Task: estimate the DFT (r2SCAN) result for SiO2 (silicon(IV) oxide) (P-1).
Answer: density of states effective mass for electrons 0.66 m₀, CB effective density of states at 300 K 1.3e+19 cm⁻³, energy of the next conduction band above the lowest one 1.00 eV, effective mass of a hole (m*h) 9.6 m₀, hole density-of-states effective mass 7.3 m₀ and valence-band effective DOS at 300 K 4.9e+20 cm⁻³